Calculated properties

When barium strontium molybdenum oxide (BaSrMo$_2$O$_6$) in P4/mmm (spin-unpolarized) is calculated with DFT-r2SCAN, the G-modulus is 91.5 GPa and the Young's modulus is 238 GPa. We ran PBEsol, harmonic on sodium zirconium nitride (NaZr$_2$N$_3$) in C2/m and found that its softest optical mode frequency at q = 0 in GGA-PBEsol (negative if unstable) is -119 cm^-1, its GGA-PBEsol frequency of the top Gamma-point phonon excluding the LO shift is 630 cm^-1, its min ω$_{ph}$(q) over cell-doubling q (PBEsol, < 0 if imaginary) is -21 cm^-1, its largest imaginary phonon frequency from PBEsol (shown as negative, 0 if none) is -119 cm^-1 and its PBEsol highest phonon frequency ω$_{max}$ is 643 cm^-1.